Computed values

tetragonal Al16 Mn7 Y6 (I4/mmm) was studied in DFT-PBE (remark: another spin order may be lower), where its magnetic moment equals 0.55 μB/formula unit.
orthorhombic Cd4 Mn1 Se2 Te3 (Imm2) was studied in DFT-r2SCAN (remark: not the ground state), where its net magnetic moment equals 5.0 μB per formula unit.
Mn7Co11C2 (P42/m) was studied in DFT-r2SCAN, where its magnetic moment equals 40.06 μB per formula unit.
orthorhombic As2 Cu1 Sb1 (Pmn2<sub>1</sub>) was studied in DFT-r2SCAN, where its total magnetization equals 0.00 μB per formula unit.
rhombohedral Ga1 S2 Y1 (R-3m) was studied in r2SCAN+rVV10, where its total spin moment per formula unit equals 0.00 μB.
Within r2SCAN+rVV10, Pt2SnVSe6 (P21/m) (remark: the magnetic order is undecided) is found to have a magnetic moment of 0.00 μB/formula unit.
rhombohedral C2 Ta1 Zr1 (R-3m) was studied in DFT-r2SCAN, where its net moment per formula unit equals 0.00 μB.
cubic Ba1 Ca1 Ga1 O6 Ru1 (F-43m) was studied in rVV10 (remark: not the ground state), where its net magnetic moment equals 3.00 μB/formula unit.